r2SCAN+rVV10 and r2SCAN run on Ta3SBr7 [Cm] (remark: signs depend on the cell's orientation) finished: piezoelectric coefficient d11 = -1.2 pC/N, piezoelectric coefficient d12 = 1.3 pC/N, piezoelectric coefficient d13 = -0.4 pC/N, piezoelectric coefficient d15 = -4.1 pC/N, piezoelectric coefficient d24 = -6.2 pC/N, piezoelectric coefficient d26 = 2.7 pC/N
r²SCAN run on gamma-CuCl (remark: signs depend on the cell's orientation) finished: piezoelectric coefficient d14 = 35.5 pC/N [experiment: piezoelectric coefficient d14 = 27.2 pC/N (zincblende)]